Calculated properties

Crystal	Space group	Method	Empirically predicted hardness H_V [GPa]	Polycrystalline longitudinal sound velocity [km/s]	Transverse elastic wave velocity in the polycrystal [km/s]	Debye temperature from elastic wave velocities [K]
GaB3N4	P-43m	DFT-PBEsol	35.95	11.73	7.192	1228
ordered In0.2Al0.8Sb0.2P0.8	Cm	hybrid DFT (HSE06)	6.537	6.334	3.580	416.7